Task: estimate the DFT (r2SCAN) result for Cu2MnAlSe4 (I-4).
Answer: frequency of the highest phonon mode 344 cm⁻¹, average phonon frequency 166 cm⁻¹, first-moment Debye temperature 319 K, largest frequency gap in the phonon band structure 97 cm⁻¹, phonon zero-point energy EZP 31.0 meV atom⁻¹ and specific heat capacity at constant volume cV (T = 298 K) 0.356 kJ/(kg K)

Task: estimate the DFT (r2SCAN) result for Tm4Na5Si4O16F (No. 82).
Answer: frequency of the highest phonon mode 1046 cm⁻¹, highest zone-centre LO frequency 1042 cm⁻¹, average phonon frequency 393 cm⁻¹, first-moment Debye temperature 754 K, largest frequency gap in the phonon band structure 289 cm⁻¹ and phonon zero-point energy EZP 73.1 meV atom⁻¹

Q: What does DFT (r2SCAN) give for Cd2SiO4 (No. 70)?
A: The frequency of the highest phonon mode is 975 cm⁻¹, the highest zone-centre LO frequency is 971 cm⁻¹, the average phonon frequency is 381 cm⁻¹, the first-moment Debye temperature is 730 K, the largest frequency gap in the phonon band structure is 254 cm⁻¹ and the phonon zero-point energy EZP is 70.8 meV atom⁻¹.

Task: estimate the DFT (r2SCAN) result for HfInCuS4 (No. 74).
Answer: frequency of the highest phonon mode 369 cm⁻¹, average phonon frequency 192 cm⁻¹, first-moment Debye temperature 368 K, largest frequency gap in the phonon band structure 0 cm⁻¹, phonon zero-point energy EZP 35.7 meV atom⁻¹ and specific heat capacity at constant volume cV (T = 298 K) 0.330 kJ/(kg K)

Task: estimate the DFT (r2SCAN) result for InLa2O2 (No. 139) (remark: may be too low, without LO-TO splitting).
Answer: frequency of the highest phonon mode 506 cm⁻¹

Task: estimate the DFT (r2SCAN) result for RhSrNaH6 (No. 216).
Answer: frequency of the highest phonon mode 1930 cm⁻¹, average phonon frequency 772 cm⁻¹, first-moment Debye temperature 1481 K, largest frequency gap in the phonon band structure 599 cm⁻¹, phonon zero-point energy EZP 143.6 meV atom⁻¹ and specific heat capacity at constant volume cV (T = 298 K) 0.507 kJ/(kg K)

Q: What does DFT (r2SCAN) give for YAsSe (Pnma) (remark: may be too low, without LO-TO splitting)?
A: The frequency of the highest phonon mode is 230 cm⁻¹.

Q: What does r2SCAN+rVV10 give for Ga2BaGeSe6 (No. 1)?
A: The frequency of the highest phonon mode is 302 cm⁻¹, the highest zone-centre LO frequency is 302 cm⁻¹, the average phonon frequency is 148 cm⁻¹, the first-moment Debye temperature is 284 K, the largest frequency gap in the phonon band structure is 46 cm⁻¹ and the phonon zero-point energy EZP is 27.5 meV atom⁻¹.

Q: What does DFT (r2SCAN) give for Sn3Sr2O8 (No. 186)?
A: The frequency of the highest phonon mode is 654 cm⁻¹, the highest zone-centre LO frequency is 654 cm⁻¹, the average phonon frequency is 331 cm⁻¹, the first-moment Debye temperature is 635 K, the largest frequency gap in the phonon band structure is 10 cm⁻¹ and the phonon zero-point energy EZP is 61.6 meV atom⁻¹.

Q: What does DFT (r2SCAN) give for CaScRuO6 (P-31c) (remark: may be too low, without LO-TO splitting)?
A: The frequency of the highest phonon mode is 723 cm⁻¹.

Task: estimate the DFT (r2SCAN) result for V5KS8 (No. 8) (remark: may be too low, without LO-TO splitting).
Answer: frequency of the highest phonon mode 411 cm⁻¹

Q: What does DFT (r2SCAN) give for GaTi4C2 (No. 63)?
A: The frequency of the highest phonon mode is 631 cm⁻¹, the average phonon frequency is 336 cm⁻¹, the first-moment Debye temperature is 645 K, the largest frequency gap in the phonon band structure is 120 cm⁻¹, the phonon zero-point energy EZP is 62.5 meV atom⁻¹ and the specific heat capacity at constant volume cV (T = 298 K) is 0.484 kJ/(kg K).